{"compound": "Pd-Au-Ag-Sn compound PdAuAgSn", "space_group": "I4̄m2", "method": "GGA-PBEsol", "cell volume (Z = 2) [Å³]": 138.4, "volume per atom [Å³]": 17.30}
{"compound": "Ti-Ir-Al compound TiIrAl₄", "space_group": "Cmmm", "method": "r²SCAN", "cell volume (12 atoms) [Å³]": 220.2, "volume per atom [Å³]": 18.35}
{"compound": "Hf-Ga compound HfGa", "space_group": "P6̄m2", "method": "MACE-MPA-0 (machine-learned potential)", "cell volume (Z = 1) [Å³]": 39.27, "volume per atom [Å³]": 19.63}
{"compound": "SnSiO4", "space_group": "I41md", "method": "MACE-MPA-0 (machine-learned potential)", "cell volume [Å³]": 247.6, "number of atoms in the cell": 24}
{"compound": "Ni₄P₃S₅", "space_group": "R3", "method": "r²SCAN", "cell volume (hexagonal axes, Z = 3) [Å³]": 512.0}
{"compound": "Nb", "space_group": "Im3̄m", "method": "rVV10", "cell volume (2 atoms) [Å³]": 37.16}
{"compound": "Ti-Rh-Cu compound Ti₄RhCu₃", "space_group": "P4mm", "method": "r²SCAN-L", "cell volume [Å³]": 116.4, "number of atoms in the cell": 8}
{"compound": "BaAuGe", "space_group": "P63/mmc", "method": "r²SCAN", "cell volume [Å³]": 169.4, "number of formula units Z": 2}
{"compound": "gallium aluminum antimonide (GaAlSb₂)", "space_group": "I4̄2d", "method": "r²SCAN", "cell volume (16 atoms) [Å³]": 466.6}
{"compound": "NaLiBa5CaN2", "space_group": "Amm2", "method": "GGA-PBEsol", "cell volume [Å³]": 764.9, "number of formula units Z": 2}
{"compound": "indium gallium aluminum selenide (In₂GaAlSe₆)", "space_group": "P6̄m2", "method": "GGA-PBEsol", "cell volume [Å³]": 242.8, "number of atoms in the cell": 10}
{"compound": "magnesium cadmium telluride (MgCd₃Te₄)", "space_group": "P4̄3m", "method": "r²SCAN", "cell volume [Å³]": 278.8, "number of atoms in the cell": 8, "volume per atom [Å³]": 34.85}